Computed values

Q: What does r2SCAN+rVV10 give for Rb2Pb3Cl8 in C2/m?
A: The field gradient Vzz (Rb) is -1.76 ×10²¹ V/m², the field gradient's asymmetry (Rb) is 0.11, the quadrupole coupling size (Rb) is 5.68 MHz and the highest NQR line (Rb) is 2.84 MHz.

Task: estimate the r2SCAN+rVV10 result for BiInSn2Se5 in Cmc21.
Answer: field gradient Vzz (Bi) 2.99 ×10²¹ V/m², field gradient's asymmetry (Bi) 0.63, quadrupole coupling size (Bi) 30.5 MHz, highest NQR line (Bi) 4.92 MHz, field gradient Vzz (In) -6.55 ×10²¹ V/m² and field gradient's asymmetry (In) 0.91

Task: estimate the r²SCAN result for Ag3OF2 in C2/m.
Answer: field gradient Vzz (O) -5.12 ×10²¹ V/m², field gradient's asymmetry (O) 0.66, quadrupole coupling size (O) 3.17 MHz, highest NQR line (O) 0.887 MHz, field gradient Vzz (F) 3.40 ×10²¹ V/m² and field gradient's asymmetry (F) 0.55

Task: estimate the r²SCAN result for CaMgAg2Al2 in P-3m1.
Answer: field gradient Vzz (Ca) -1.16 ×10²¹ V/m², field gradient's asymmetry (Ca) 0.00, quadrupole coupling size (Ca) 1.15 MHz, highest NQR line (Ca) 0.245 MHz, field gradient Vzz (Mg) 0.47 ×10²¹ V/m² and field gradient's asymmetry (Mg) 0.00

Task: estimate the r2SCAN+rVV10 result for TlPb2BrCl4 in C2/m.
Answer: field gradient Vzz (Tl) -9.60 ×10²¹ V/m², field gradient's asymmetry (Tl) 0.72, field gradient Vzz (Pb) -3.87 ×10²¹ V/m², field gradient's asymmetry (Pb) 0.85, field gradient Vzz (Br) -16.3 ×10²¹ V/m² and field gradient's asymmetry (Br) 0.32

Q: What does r2SCAN+rVV10 give for Ca2In2Bi3 in C2/m?
A: The field gradient Vzz (Ca) is 1.39 ×10²¹ V/m², the field gradient's asymmetry (Ca) is 0.10, the quadrupole coupling size (Ca) is 1.38 MHz and the highest NQR line (Ca) is 0.295 MHz.

Q: What does r2SCAN+U give for Ba3NiSb2O9 in P-3m1?
A: The field gradient Vzz (Ni) is 0.137 ×10²¹ V/m², the field gradient's asymmetry (Ni) is 0.17, the quadrupole coupling size (Ni) is 0.538 MHz, the highest NQR line (Ni) is 0.270 MHz, the field gradient Vzz (Sb) is 4.66 ×10²¹ V/m² and the field gradient's asymmetry (Sb) is 0.04.

Task: estimate the r2SCAN+U+rVV10 result for FeZrBr6 in C2/c.
Answer: field gradient Vzz (Fe) 19.9 ×10²¹ V/m², field gradient's asymmetry (Fe) 0.10, field gradient Vzz (Zr) 0.71 ×10²¹ V/m², field gradient's asymmetry (Zr) 0.44, quadrupole coupling size (Zr) 3.04 MHz and highest NQR line (Zr) 0.880 MHz

Task: estimate the r²SCAN result for Mg2Rh5GeSi2 in P4/mbm.
Answer: field gradient Vzz (Mg) 1.11 ×10²¹ V/m², field gradient's asymmetry (Mg) 0.60, quadrupole coupling size (Mg) 5.33 MHz, highest NQR line (Mg) 1.51 MHz, field gradient Vzz (Ge) 3.03 ×10²¹ V/m² and field gradient's asymmetry (Ge) 0.00

Q: What does r²SCAN give for Ba2Pd6GaAs in R-3m?
A: The field gradient Vzz (Ba) is -5.18 ×10²¹ V/m², the field gradient's asymmetry (Ba) is 0.00, the quadrupole coupling size (Ba) is 29.6 MHz, the highest NQR line (Ba) is 14.8 MHz, the field gradient Vzz (Ga) is -15.8 ×10²¹ V/m² and the field gradient's asymmetry (Ga) is 0.00.

Task: estimate the r2SCAN+rVV10 result for K4Pu3SbS8 in R-3m.
Answer: field gradient Vzz (Sb) -3.97 ×10²¹ V/m², field gradient's asymmetry (Sb) 0.00, quadrupole coupling size (Sb) 52.2 MHz and highest NQR line (Sb) 15.7 MHz

Task: estimate the r²SCAN result for SrCu2Ga in Pmmn.
Answer: field gradient Vzz (Sr) -5.08 ×10²¹ V/m², field gradient's asymmetry (Sr) 0.08, quadrupole coupling size (Sr) 37.5 MHz, highest NQR line (Sr) 6.24 MHz, field gradient Vzz (Cu) 5.72 ×10²¹ V/m² and field gradient's asymmetry (Cu) 0.27

Q: What does r2SCAN+U give for KPbCeBr6 in P-31c?
A: The field gradient Vzz (Br) is -10.4 ×10²¹ V/m², the field gradient's asymmetry (Br) is 0.63, the quadrupole coupling size (Br) is 77.3 MHz and the highest NQR line (Br) is 41.2 MHz.

Q: What does r²SCAN give for SrScPt2Zn2 in P-3m1?
A: The field gradient Vzz (Sr) is -5.91 ×10²¹ V/m², the field gradient's asymmetry (Sr) is 0.00, the quadrupole coupling size (Sr) is 43.6 MHz, the highest NQR line (Sr) is 7.26 MHz, the field gradient Vzz (Sc) is 1.25 ×10²¹ V/m² and the field gradient's asymmetry (Sc) is 0.00.

Q: What does r2SCAN+rVV10 give for Cs2K3NaBr6 in C2/m?
A: The field gradient Vzz (Cs) is 1.06 ×10²¹ V/m², the field gradient's asymmetry (Cs) is 0.71, the quadrupole coupling size (Cs) is 0.088 MHz, the highest NQR line (Cs) is 0.018 MHz, the field gradient Vzz (Na) is -0.40 ×10²¹ V/m² and the field gradient's asymmetry (Na) is 0.45.

Q: What does r²SCAN give for Rb2SrSnO4 in I-4?
A: The field gradient Vzz (O) is 8.25 ×10²¹ V/m², the field gradient's asymmetry (O) is 0.37, the quadrupole coupling size (O) is 5.11 MHz and the highest NQR line (O) is 1.49 MHz.